Within DFT-HSE06, Cu2ZnSiO4 (space group C2/m) is found to have a unit cell volume (16 atoms) of 166.8 Å³.

Cu1 O10 U3 (space group P1̄) was studied in DFT-r2SCAN, where its unit cell volume (14 atoms) equals 205.8 Å³.

Within DFT-PBEsol, Al4 Nb1 Ni3 Ru2 (space group P4mm) is found to have a unit cell volume of 128.8 Å³, a number of formula units Z of 1 and a volume per atom of 12.88 Å³.

Within DFT-PBE, Cu1 Se8 Tl5 (space group P4̄2m) is found to have a unit cell volume (Z = 1) of 430.4 Å³.

Within DFT-r2SCAN, Hg1 Si1 Sr1 (space group C2/m) is found to have a unit cell volume (Z = 4) of 309.5 Å³.

Within DFT-PBE, F1 Hg2 P1 (space group R3m) is found to have a unit cell volume (hexagonal axes, 12 atoms) of 301.1 Å³.

Within r2SCAN+D3(BJ), W3S2Se4 (space group P3m1) is found to have a unit cell volume of 182.0 Å³, a number of atoms in the cell of 9 and a volume per atom of 20.22 Å³.

NiAgAl3 (space group P3m1) was studied in DFT-PBEsol, where its unit cell volume (5 atoms) equals 76.49 Å³.

LaHf2Zn (space group P4/mmm) was studied in r2SCAN+D3(BJ)-ATM, where its unit cell volume equals 89.26 Å³, its number of atoms in the cell equals 4 and its volume per atom equals 22.32 Å³.

Ti2Co (space group I4/mmm) was studied in EAM (force field), where its unit cell volume (6 atoms) equals 92.25 Å³ and its volume per atom equals 15.38 Å³.

Within PBE+U, Mg2 O6 Si1 Zr1 (space group R3) is found to have a unit cell volume (hexagonal axes) of 307.0 Å³, a number of atoms in the cell of 30 and a volume per atom of 10.23 Å³.

InPS (space group P21/m) was studied in DFT-PBEsol, where its unit cell volume (Z = 2) equals 119.7 Å³.